When TiTa3Si2 (Fmm2, No. 42) (+0.5% biaxial strain in the (001) plane) is calculated with r2SCAN meta-GGA, the lowest zone-center optical phonon frequency (negative if imaginary) is 113.5 cm^-1.
When InY2AlN4 (I-4, No. 82) is calculated with r2SCAN meta-GGA, the lowest zone-center optical phonon frequency (negative if imaginary) is 154.6 cm^-1.
When ordered BeTe0.75Se0.25 (Amm2, No. 38) (+3% biaxial strain in the (010) plane) is calculated with GFN1-xTB (tight binding), the lowest zone-center optical phonon frequency (negative if imaginary) is 45.37 cm^-1.
We ran DFT (PBEsol) on Cu3N (Pm-3m) (+2.25% biaxial strain in the (001) plane, other dimensions held) and found that its lowest zone-center optical phonon frequency (negative if imaginary) is 88.56 cm^-1.